Computed values

Calculations on Ce2NAs (P3m1) with PBEsol yield a conventional cell volume of 100.1 Å³, a number of formula units Z of 1 and a volume per atom of 25.02 Å³.
With PBEsol, we obtain for Cd3 Sn1 Te4 (I-42m) a cell volume (Z = 2) of 588.1 Å³.
Calculations on CdPdPtGe2 (I-4m2) with PBEsol yield a cell volume V of 180.8 Å³ and a number of atoms in the cell of 10.
Calculations on TbRu3B2 (P6/mmm) with r²SCAN yield a unit-cell volume of 78.42 Å³ and a number of atoms in the cell of 6.